Computed values

SiO₂(110) (I-42d)/tetragonal Tb₂O₂Te(101) junction / r2SCAN+rVV10 / shortest distance across 1.62 Å
D0a Cu₃Al(100)/cubic ZnSe(110) junction / r2SCAN+rVV10 / shortest distance across 2.37 Å / interface dipole 0.33 eV
tetragonal FePt(101)/cubic CaTe(100) junction / r2SCAN+rVV10 / shortest distance across 2.71 Å / interface dipole 1.29 eV
P63/mmc Hf(10-11) on I4/mmm Pr2O2Te(103) / r2SCAN+rVV10 / shortest distance across 2.08 Å / interface dipole 1.65 eV
cubic PrB₆(111)/trigonal La₂O₂S(0001) junction / r2SCAN+rVV10 / shortest distance across 1.53 Å / interface dipole 1.19 eV
MgCu2-type HfMo₂(100)/M'-type GdTaO₄(001) junction / r2SCAN+rVV10 / shortest distance across 2.08 Å / interface dipole -0.43 eV
C2/m Nb2Se(100) on F-43m CuI(110) / r2SCAN+rVV10 / shortest distance across 2.60 Å / interface dipole -0.648 eV
cubic ZrMo₂(100)/tetragonal WO₃(001) junction / r2SCAN+rVV10 / shortest distance across 2.11 Å / interface dipole -2.40 eV
P4mm BaTiO3(100) on I-42d MgGeP2(001) / r2SCAN+rVV10 / shortest distance across 1.71 Å
monoclinic HfZrO₄(001) [ferroelectric hafnia (100)]/SiO₂(001) (P4₁2₁2) junction / r2SCAN+rVV10 / shortest distance across 1.63 Å / interface dipole -0.44 eV
δ-TaNi₃(100)/tetragonal MnF₂(100) junction / r2SCAN+rVV10 / shortest distance across 1.96 Å / interface dipole -0.597 eV
hexagonal MgB₂(10-11)/orthorhombic PdSe₂(001) junction / r2SCAN+rVV10 / shortest distance across 2.00 Å / interface dipole -1.25 eV
cubic TiC(100)/trigonal Mg₃Sb₂(10-11) junction / r2SCAN+rVV10 / shortest distance across 2.18 Å / interface dipole 0.733 eV
hexagonal ScB₂(11-20)/orthorhombic InGaN₂(110) [wurtzite (10-10)] junction / r2SCAN+rVV10 / shortest distance across 1.59 Å / interface dipole 0.11 eV
cubic FeRh(110)/tetragonal CdSnAs₂(110) junction / r2SCAN+rVV10 / shortest distance across 2.45 Å / interface dipole 0.33 eV
trigonal SiO₂(10-10)/rhombohedral BiAlO₃(11-20) junction / r2SCAN+rVV10 / shortest distance across 1.58 Å